Simulation summary

formula & space group & functional & remark & result \\
\hline
Zr₂Pd₅Pt & Pbam & r²SCAN & - & optical dielectric constant (real part, 633 nm) 33; ε2 at 633 nm 41 \\
Pb4CdSTe4 & R3m & r²SCAN & - & lowest Γ-point phonon frequency excluding acoustic modes (imaginary reported as negative) 23.80 1/cm \\
MnGa2 & P6/mmm & r²SCAN & doubtful & max. atomic spin moment ms 4.075 Bohr magnetons \\
Mn₂VO₅ & Pnma & r²SCAN, at 300 K with vibrations & - & r2SCAN volume at 300 K including vibrational effects 12.17 Å^3/atom \\